Computed values

Crystal	Space group	Theory	Bulk over shear modulus	Longitudinal sound speed [km/s]	Transverse sound speed [km/s]	Mean sound speed [km/s]	Debye temperature [K]	Minimum lattice thermal conductivity [W/(m K)]
Zr(NH₃)F₄	P1̄	r2SCAN+rVV10	1.74	4.54	2.59	2.88	403	1.2